Simulation summary

At the PBEsol level, Fe5CoPt4 (Pmmm) shows a unit-cell volume of 129.4 Å³ and a number of formula units Z of 1.

At the PET-MAD-S 1.6 (machine-learned potential) level, Zn2Hg2CdS5 (Imm2) shows a unit-cell volume of 462.2 Å³, a number of atoms in the cell of 20 and a volume per atom of 23.11 Å³.

At the revTPSS level, CuAg3Br8 (R-3m) shows a unit-cell volume (hexagonal axes, Z = 3) of 906.1 Å³ and a volume per atom of 25.17 Å³.

At the PET-OMat-S (machine-learned potential) level, VTi3Si4 (Pm) shows a unit-cell volume of 115.7 Å³ and a number of formula units Z of 1.

According to optB88-vdW, AlSmO3 perovskite has a unit-cell volume (Z = 4) of 212.6 Å³ and a volume per atom of 10.63 Å³.

According to SCAN, RuWTiC (P-6m2) has a unit-cell volume (Z = 2) of 100.2 Å³.

At the r²SCAN+D3(BJ) level, trigonal Se (P3221) shows a unit-cell volume of 79.83 Å³ and a number of atoms in the cell of 3.

According to r²SCAN+U+rVV10, FeRhO6S (C2) has a unit-cell volume (Z = 4) of 444.2 Å³.